First-principles data

When NaPb3SnV3O12 (P-3) is calculated with HSE06, the unit-cell volume is 663.2 Å³ and the number of atoms in the cell is 40. We ran HSE06 on SrSeO3 (strontium selenite) (#11) and found that its unit-cell volume (Z = 2) is 155.6 Å³.